LiIrBi2O6 in R3, -3.6% biaxial strain in the (11-20) plane, other dimensions held; r2SCAN; mean NN distance: 2.029 Å; distance from oxygen to the closest atom in its first coordination shell: 1.952 Å; maximum distance from O to its first-shell neighbors: 2.000 Å
tetragonal Mg₂Pd in I4/mcm, (101)-oriented surface, t_film = 10.5 Å; r2SCAN; mean NN distance: 2.664 Å; separation of the film's two opposite outermost atomic planes: 8.924 Å; minimum atomic pair distance r_min: 2.615 Å
trigonal RbLiHgF₆ in P312, using the KLiHgF₆ cell parameters; r2SCAN; mean NN distance: 2.074 Å; mean bond length between the Rb site and its 6 nearest neighbours: 2.699 Å
hexagonal RbBeP in P-6m2, using the RbBeAs cell parameters; r2SCAN; mean NN distance: 2.694 Å; mean bond length between the P site and its 3 nearest neighbours: 2.251 Å
orthorhombic ZrIr₂Si in Cmcm, (001)-oriented surface, t_film = 3.4 Å; r2SCAN; mean NN distance: 2.511 Å; separation of the film's two opposite outermost atomic planes: 2.538 Å; minimum atomic pair distance r_min: 2.464 Å
Lu2CrO6 in I-42m, on the lattice of Lu2MoO6; HSE06; mean NN distance: 1.912 Å; mean bond length between the Cr site and its 4 nearest neighbours: 1.631 Å
HfZr2Pd4As4 in Pm, +2.25% uniaxial strain along [001], other dimensions held; r2SCAN; mean NN distance: 2.593 Å; distance from hafnium to the closest atom in its first coordination shell: 2.755 Å; maximum distance from Hf to its first-shell neighbors: 3.246 Å
orthorhombic Hf₂WTiO₈ in Immm, (010)-oriented surface, t_film = 10.0 Å; r2SCAN; mean NN distance: 1.946 Å; separation of the film's two opposite outermost atomic planes: 9.316 Å; minimum atomic pair distance r_min: 1.864 Å
monoclinic InGaB₃P₅ in Cm, using the InGaB₃As₅ cell parameters; r2SCAN; mean NN distance: 2.178 Å
Ti₃Ga, slab model of the (111) surface, ~9 Å thick, outermost Ga replaced by Au; PBEsol; mean NN distance: 2.734 Å; vertical height h between the lowest and highest atoms: 6.870 Å; separation between a replacement atom and the closest atom in the rest of the thin film: 2.809 Å
rhombohedral AlPt₂Zn₂Ga₂ in R-3m, using the MgPt₂Zn₂Ga₂ cell parameters; r2SCAN; mean NN distance: 2.569 Å; mean bond length between the Al site and its 14 nearest neighbours: 2.859 Å
tetragonal SrPtSn₂Ge in I4mm, using the SrNiSn₂Ge cell parameters; r2SCAN; mean NN distance: 2.684 Å; mean bond length between the Pt site and its 5 nearest neighbours: 2.585 Å
triclinic VCr₅RhNi in P1, using the Ta₅VRhNi cell parameters; PBEsol (remark: doubtful); mean NN distance: 2.431 Å; mean bond length between the Cr site and its 14 nearest neighbours: 2.918 Å
wurtzite MgTe in P63mc, +3.6% shear strain between [1-100] and [11-20]; HSE06; mean NN distance: 2.788 Å; distance from magnesium to the closest atom in its first coordination shell: 2.788 Å; maximum distance from Mg to its first-shell neighbors: 2.804 Å
monoclinic CaPtP₆ in C2/m, using the SrPtP₆ cell parameters; r2SCAN; mean NN distance: 2.361 Å; mean bond length between the Ca site and its 6 nearest neighbours: 3.103 Å
monoclinic ScAg₃As₂O₈ in C2/m, uniaxial ε_[010] = +3%, ε⊥ = 0; r2SCAN; mean NN distance: 1.841 Å; distance from scandium to the closest atom in its first coordination shell: 2.094 Å; maximum distance from Sc to its first-shell neighbors: 2.149 Å
trigonal Pb₂SrS₃ in P-3m1, using the Ba₂SrS₃ cell parameters; r2SCAN; mean NN distance: 3.143 Å; mean bond length between the Pb site and its 6 nearest neighbours: 3.150 Å
trigonal mercury(II) selenide in P3₂21, uniaxial ε_[1-100] = +2.4%, ε⊥ = 0; HSE06; mean NN distance: 2.489 Å; distance from mercury to the closest atom in its first coordination shell: 2.489 Å; maximum distance from Hg to its first-shell neighbors: 2.491 Å
cubic AuInSb in F-43m, (110)-oriented surface, t_film = 11.8 Å; r2SCAN; mean NN distance: 2.839 Å; separation of the film's two opposite outermost atomic planes: 9.885 Å; minimum atomic pair distance r_min: 2.741 Å
ScTiRe4 in F-43m, on the lattice of ScTiMn4; r2SCAN; mean NN distance: 2.570 Å; mean bond length between the Re site and its 6 nearest neighbours: 2.431 Å
HfFeRhAl, slab model of the (110) surface, ~9 Å thick, outermost Al replaced by Ga; PBEsol; mean NN distance: 2.570 Å; vertical height h between the lowest and highest atoms: 6.646 Å; separation between a replacement atom and the closest atom in the rest of the thin film: 2.569 Å
rhombohedral CdTl₄Sb₄Te in R3m, using the CdTl₄Sb₄Se cell parameters; r2SCAN; mean NN distance: 2.839 Å; mean bond length between the Te site and its 4 nearest neighbours: 2.872 Å
trigonal InAlP₂ in P3m1, using the InAlAs₂ cell parameters; HSE06; mean NN distance: 2.498 Å; mean bond length between the P site and its 4 nearest neighbours: 2.551 Å
rhombohedral Lu₃O in R-3c, using the Y₃O cell parameters; r2SCAN; mean NN distance: 2.452 Å; mean bond length between the Lu site and its 2 nearest neighbours: 2.452 Å